- BaAuNpTe3 in Cmcm: r2SCAN+rVV10 unit cell volume 779.8 Å³, number of atoms in the cell 24, volume per atom 32.49 Å³
- LaNi2P2 in I4/mmm: BEEF-vdW unit cell volume 155.8 Å³, number of atoms in the cell 10, volume per atom 15.58 Å³
- B4O3N2 in Cm: r2SCAN meta-GGA conventional cell volume (Z = 6) 523.3 Å³
- bcc In: GGA-PBE unit cell volume (2 atoms) 56.12 Å³
- Sr2FeRuO6 in C2/m: r2SCAN+U cell volume V (20 atoms) 241.6 Å³
- CoIrPd8 in Cmmm: r2SCAN meta-GGA unit cell volume (Z = 2) 290.6 Å³
- Cd2STe in I-42d: r2SCAN meta-GGA unit cell volume (16 atoms) 480.5 Å³
- rock-salt PbTe in Fm-3m: GFN1-xTB (tight binding) conventional cell volume 241.3 Å³, number of formula units Z 4, volume per atom 30.17 Å³
- Ir2Ru in Immm: GGA-PBEsol volume of the conventional unit cell 82.79 Å³, number of atoms in the cell 6
- Na3Sn4S8 in C2/m: r2SCAN+rVV10 cell volume (Z = 2) 683.7 Å³
- Mg4SSeTe2 in P3m1: GGA-PBE unit cell volume 235.3 Å³, number of formula units Z 1
- Zn8Se3Te5 in P3m1: Stillinger-Weber (force field) unit-cell volume 420.3 Å³, number of atoms in the cell 16
- EuAuGa3 in I4mm: r2SCAN meta-GGA unit cell volume 203.9 Å³, number of formula units Z 2, volume per atom 20.39 Å³
- Zn2SnGeS6 in R3: PET-MAD-S 1.6+D3(BJ) (machine-learned potential) unit cell volume (hexagonal axes) 565.2 Å³, number of formula units Z 3, volume per atom 18.84 Å³
- LiSb2 in Cmcm: GGA-PBEsol volume of the conventional unit cell (12 atoms) 282.9 Å³
- Ta11W in Cmmm: EAM (force field) unit cell volume (Z = 2) 426.9 Å³
- Si4GeC2Sn in P3m1: GFN1-xTB (tight binding) volume of the conventional unit cell 138.6 Å³, number of formula units Z 1, volume per atom 17.32 Å³
- Ba6InGaO10 in I-42m: MACE-MPA-0 (machine-learned potential) unit cell volume 673.5 Å³, number of atoms in the cell 36
- La2LuAlO6 in P-6m2: MACE-MPA-0 (machine-learned potential) cell volume (Z = 1) 150.4 Å³
- InGaS2 in I4/mcm: r2SCAN meta-GGA unit-cell volume 367.7 Å³, number of formula units Z 4, volume per atom 22.98 Å³
- Zn2MnBr8 in C2/m: r2SCAN+U+rVV10 volume of the conventional unit cell 627.0 Å³, number of formula units Z 2
- SmRh2 in Fd-3m: DFT-LDA volume of the unit cell (Z = 8) 410.9 Å³
- Y3Ni2Ag in P4/mmm: HSE06 hybrid DFT conventional cell volume 124.8 Å³, number of formula units Z 1
- δ-TiCu: GGA-PBEsol volume of the unit cell (Z = 1) 27.36 Å³
- SnGe2STe2 in P-3m1: MS2 cell volume (Z = 1) 150.1 Å³
- AlGa3PAs2Sb in P1: PET-OMat-S (machine-learned potential) cell volume 195.5 Å³, number of formula units Z 1
- hcp Al in P63/mmc: HSE06 hybrid DFT volume of the conventional unit cell (2 atoms) 32.88 Å³
- BaNdCr2O6 in P4/mmm: GGA-PBE unit-cell volume (Z = 1) 118.0 Å³
- AuIn in P4/nmm: SG4 unit cell volume 81.39 Å³, number of formula units Z 2
- CeIr2 in Fd-3m: r2SCAN+D3 conventional cell volume 430.3 Å³, number of atoms in the cell 24
- Y3Pd2 in R-3: r2SCAN meta-GGA cell volume (hexagonal axes, Z = 9) 1104 Å³, volume per atom 24.53 Å³
- LaLuAl2O6 in P-3m1: GGA-PBEsol volume of the unit cell (10 atoms) 123.6 Å³